Calculated properties

Formula; Symmetry; Theory; Result
NbNi2Te3; P21/m; r2SCAN+rVV10; "free-carrier plasma energy without interband screening 1.87 eV; smallest principal Drude plasma energy ħω_p 0.87 eV; energy of the lowest-lying plasmon 17.97 eV; α_s (opaque sample) 57 %; daylight transmission at 10 nm thickness 28 %; hyperbolic bandwidth 0.00 eV"
Ru2ZrGa; P4/mmm; r2SCAN meta-GGA; "free-carrier plasma energy without interband screening 5.08 eV; smallest principal Drude plasma energy ħω_p 4.55 eV; energy of the lowest-lying plasmon 16.18 eV; α_s (opaque sample) 49 %; daylight transmission at 10 nm thickness 24 %; hyperbolic bandwidth 0.00 eV"
Ag5Ga; C2/m; r2SCAN meta-GGA; "free-carrier plasma energy without interband screening 7.72 eV; smallest principal Drude plasma energy ħω_p 7.48 eV; −Re(ε)/Im(ε) at a wavelength of 633 nm 2.0; α_s (opaque sample) 18 %; daylight transmission at 10 nm thickness 36 %; hyperbolic bandwidth 0.00 eV"
TiNbVMo; F-43m; r2SCAN meta-GGA; "free-carrier plasma energy without interband screening 4.37 eV; energy of the lowest-lying plasmon 10.30 eV; α_s (opaque sample) 37 %; daylight transmission at 10 nm thickness 20 %; average imaginary part of the interband relative permittivity (800–2500 nm) 50"
LaMgPt2; R-3m; r2SCAN meta-GGA; "free-carrier plasma energy without interband screening 4.31 eV; smallest principal Drude plasma energy ħω_p 3.50 eV; energy of the lowest-lying plasmon 11.67 eV; −Re(ε)/Im(ε) at a wavelength of 633 nm 0.03; α_s (opaque sample) 43 %; daylight transmission at 10 nm thickness 29 %"
Ba3Ni4Ga2; C2/m; r2SCAN meta-GGA; "free-carrier plasma energy without interband screening 2.92 eV; smallest principal Drude plasma energy ħω_p 1.56 eV; energy of the lowest-lying plasmon 10.01 eV; −Re(ε)/Im(ε) at a wavelength of 633 nm 0.12; α_s (opaque sample) 44 %; daylight transmission at 10 nm thickness 33 %"
SrRhIrAs2; I-4m2; r2SCAN meta-GGA; "free-carrier plasma energy without interband screening 4.26 eV; smallest principal Drude plasma energy ħω_p 4.12 eV; energy of the lowest-lying plasmon 15.66 eV; α_s (opaque sample) 51 %; daylight transmission at 10 nm thickness 36 %; hyperbolic bandwidth 0.00 eV"
La2Pd3Ge4Si; P-4m2; r2SCAN meta-GGA; "free-carrier plasma energy without interband screening 3.92 eV; smallest principal Drude plasma energy ħω_p 2.51 eV; energy of the lowest-lying plasmon 13.62 eV; −Re(ε)/Im(ε) at a wavelength of 633 nm 0.09; α_s (opaque sample) 41 %; daylight transmission at 10 nm thickness 26 %"
Y3RhIr2In2Ge; Amm2; r2SCAN meta-GGA; "free-carrier plasma energy without interband screening 3.24 eV; smallest principal Drude plasma energy ħω_p 2.52 eV; energy of the lowest-lying plasmon 14.07 eV; −Re(ε)/Im(ε) at a wavelength of 633 nm 0.02; α_s (opaque sample) 43 %; daylight transmission at 10 nm thickness 29 %"
Sr2Pd3CuSi4; P-4m2; r2SCAN meta-GGA; "free-carrier plasma energy without interband screening 5.14 eV; smallest principal Drude plasma energy ħω_p 3.95 eV; energy of the lowest-lying plasmon 14.76 eV; −Re(ε)/Im(ε) at a wavelength of 633 nm 1.1; α_s (opaque sample) 32 %; daylight transmission at 10 nm thickness 43 %"
Pt5GeAs; P4/mmm; r2SCAN meta-GGA; "free-carrier plasma energy without interband screening 3.71 eV; smallest principal Drude plasma energy ħω_p 3.26 eV; energy of the lowest-lying plasmon 15.05 eV; α_s (opaque sample) 40 %; daylight transmission at 10 nm thickness 11 %; hyperbolic bandwidth 0.00 eV"
ZrAgIn; P-6m2; r2SCAN meta-GGA; "free-carrier plasma energy without interband screening 2.40 eV; smallest principal Drude plasma energy ħω_p 1.94 eV; energy of the lowest-lying plasmon 12.97 eV; −Re(ε)/Im(ε) at a wavelength of 633 nm 0.05; α_s (opaque sample) 46 %; daylight transmission at 10 nm thickness 29 %"
La3Ga5TaO14; P321; r2SCAN meta-GGA; "free-carrier plasma energy without interband screening 1.22 eV; smallest principal Drude plasma energy ħω_p 0.22 eV; energy of the lowest-lying plasmon 1.27 eV; width of the transparent window on the high-energy side of the plasmon 0.00 eV; α_s (opaque sample) 86 %; daylight transmission at 10 nm thickness 95 %"
LaRhCu4; Cmmm; r2SCAN meta-GGA; "free-carrier plasma energy without interband screening 4.43 eV; smallest principal Drude plasma energy ħω_p 3.22 eV; energy of the lowest-lying plasmon 9.33 eV; −Re(ε)/Im(ε) at a wavelength of 633 nm 0.27; α_s (opaque sample) 37 %; daylight transmission at 10 nm thickness 19 %"
La2ScAg3; P4/mmm; r2SCAN meta-GGA; "free-carrier plasma energy without interband screening 4.46 eV; smallest principal Drude plasma energy ħω_p 3.56 eV; energy of the lowest-lying plasmon 10.80 eV; −Re(ε)/Im(ε) at a wavelength of 633 nm 0.38; α_s (opaque sample) 39 %; daylight transmission at 10 nm thickness 36 %"
Y2Rh5Ga2Bi; P4/mbm; r2SCAN meta-GGA; "free-carrier plasma energy without interband screening 3.21 eV; smallest principal Drude plasma energy ħω_p 1.42 eV; energy of the lowest-lying plasmon 13.72 eV; −Re(ε)/Im(ε) at a wavelength of 633 nm 0.02; α_s (opaque sample) 44 %; daylight transmission at 10 nm thickness 26 %"